## Lu4HfN4 (space group I4/m)
DFT (r2SCAN) results
conventional cell volume (Z = 2): 259.2 Å³
volume per atom: 14.40 Å³

## molybdenum boride Mo2B (space group P-31m)
DFT (LDA) results
conventional cell volume: 113.9 Å³
number of atoms in the cell: 9

## calcium tin arsenide CaSnAs2 (space group I-42d)
vdW-DF-cx results
remark: doubtful: it relaxed to a cell whose proportions differ from the given one's by over 8%
cell volume V (Z = 4): 453.5 Å³

## YRu2 (space group P63/mmc)
DFT (PBEsol) results
unit cell volume: 206.4 Å³
number of formula units Z: 4

## nickel zirconium tantalum oxide NiZrTa2O8 (space group P2)
PBE+U results
unit-cell volume (Z = 1): 142.6 Å³

## CsCl-type CoSi (space group Pm-3m)
WC results
volume of the unit cell (Z = 1): 20.97 Å³

## lithium thorium oxide LiThO2 (space group R-3m)
DFT (r2SCAN) results
unit cell volume (hexagonal axes): 165.2 Å³
number of atoms in the cell: 12

## Y3C12P2 (space group R-3m)
r2SCAN+rVV10 results
volume of the unit cell (hexagonal axes): 642.1 Å³
number of atoms in the cell: 51

## titanium telluride TiTe3 (space group P-1)
r2SCAN+D3(BJ) results
volume of the unit cell: 216.4 Å³
number of formula units Z: 2
volume per atom: 27.05 Å³

## cesium tungsten oxide Cs2WO4 (space group C2)
DFT (r2SCAN) results
conventional cell volume: 437.2 Å³
number of formula units Z: 2

## Ga2Ge2O7 (space group P21/c)
DFT (r2SCAN) results
cell volume V (22 atoms): 262.7 Å³

## Ti2VMo2 intermetallic (space group R-3m)
hybrid DFT (HSE06) results
cell volume (hexagonal axes, Z = 3): 229.5 Å³

## tin cadmium selenide SnCdSe2 (space group P4/mmm)
DFT (PBEsol) results
unit cell volume: 96.82 Å³
number of formula units Z: 1

## PbVO2(SeO3)F (space group Pbca)
rev-vdW-DF2 results
unit cell volume (Z = 8): 1044 Å³

## gallium aluminum arsenide GaAl5As6 (space group Pmm2)
DFT (PBEsol) results
unit cell volume: 274.8 Å³
number of atoms in the cell: 12

## CaMg2N2O8 (space group P-3)
AM05 results
unit cell volume (Z = 1): 154.7 Å³

## CoAl2Sn2 intermetallic (space group C2/m)
DFT (PBEsol) results
unit cell volume: 373.7 Å³
number of atoms in the cell: 20

## zinc oxide ZnO (space group P6_3mc)
DFT (r2SCAN) results
cell volume V: 141.6 Å³
number of formula units Z: 6
volume per atom: 11.80 Å³

## C18H10S2 (space group P21/c)
rVV10 results
volume of the conventional unit cell: 615.4 Å³
number of formula units Z: 2
volume per atom: 10.26 Å³

## NiFeO(PO4) (space group C2/c)
hybrid DFT (HSE06) results
unit cell volume (Z = 4): 347.5 Å³

## NbFe2Ir intermetallic (space group P4/mmm)
DFT (r2SCAN) results
unit-cell volume (4 atoms): 54.88 Å³
volume per atom: 13.72 Å³

## Ta2NbMo intermetallic (space group P4/mmm)
DFT (r2SCAN) results
unit cell volume: 69.28 Å³
number of atoms in the cell: 4

## η-AuSn4 (space group Ccce)
CHGNet 0.3.0 (machine-learned potential) results
remark: doubtful: it relaxed to a cell whose proportions differ from the given one's by over 8%
unit cell volume (Z = 4): 544.0 Å³
volume per atom: 27.20 Å³

## europium iridium silicide EuIr2Si2 (space group I4/mmm)
r2SCAN+rVV10 results
unit-cell volume (Z = 2): 169.0 Å³
volume per atom: 16.90 Å³

## SbCoF6 (space group R-3)
DFT (PBEsol) results
unit-cell volume (hexagonal axes): 369.8 Å³
number of atoms in the cell: 24

## MnFeIrAl intermetallic (space group F-43m)
DFT (r2SCAN) results
cell volume: 210.7 Å³
number of atoms in the cell: 16

## molybdenum tungsten thallium oxide MoWTl2O8 (space group Cmmm)
DFT (PBEsol) results
volume of the conventional unit cell: 317.5 Å³
number of atoms in the cell: 24

## Hf2ZrPt3Al3 intermetallic (space group Amm2)
PBEsol+SOC results
unit cell volume (18 atoms): 309.6 Å³
volume per atom: 17.20 Å³

## niobium vanadium oxide Nb6V3O11 (space group C2)
r2SCAN+U results
unit cell volume: 470.4 Å³
number of atoms in the cell: 40

## CuIn3Sb2Te2 (space group Cmm2)
r2SCAN+rVV10 results
cell volume: 517.6 Å³
number of formula units Z: 2

## rubidium thallium barium bromide RbTlBa2Br6 (space group R3)
DFT (r2SCAN) results
conventional cell volume (hexagonal axes, Z = 3): 1324 Å³

## Cd3S2Se (space group I-4m2)
Stillinger-Weber (force field) results
unit cell volume: 309.1 Å³
number of atoms in the cell: 12
volume per atom: 25.76 Å³